Computed values

HSE06 run on Rb2BiTaO6 (space group Fm-3m) finished: unit cell volume (Z = 4) = 551.6 Å³
r²SCAN+D3(BJ)-ATM run on SrRhZn (space group Pnma) finished: unit cell volume = 249.3 Å³, number of atoms in the cell = 12
r²SCAN+rVV10 run on InOBr (space group Pmmn) finished: unit cell volume = 127.4 Å³, number of formula units Z = 2
r²SCAN+U+rVV10 run on scheelite-type europium(II) molybdate finished: unit cell volume (Z = 4) = 322.8 Å³, volume per atom = 13.45 Å³
PET-OMat-S (machine-learned potential) run on tetragonal NiRu (space group P4/mmm, no. 123) finished: unit cell volume = 24.67 Å³, number of atoms in the cell = 2
HSE06 run on monoclinic C3N12Nd8 (space group P21/m, no. 11) finished: unit cell volume (46 atoms) = 783.8 Å³, volume per atom = 17.04 Å³
PBE run on cubic NbTa (space group Pm-3m, no. 221) finished: unit cell volume = 36.37 Å³, number of formula units Z = 1
PBEsol run on CoPt3Ni3 (space group Imm2) finished: unit cell volume (14 atoms) = 176.4 Å³, volume per atom = 12.60 Å³
vdW-DF2 run on GaF3 (space group R-3c) finished: unit cell volume (hexagonal axes, 24 atoms) = 297.1 Å³
PBEsol run on rhombohedral InMg2Ni3 (space group R-3m, no. 166) finished: unit cell volume (hexagonal axes, Z = 3) = 267.8 Å³
HSE06 run on monoclinic CsKLi2Se4Ti (space group P2, no. 3) finished: unit cell volume (Z = 1) = 267.2 Å³, volume per atom = 29.69 Å³
r²SCAN run on SrMg4Ga2 (space group Cmmm) finished: unit cell volume = 332.2 Å³, number of atoms in the cell = 14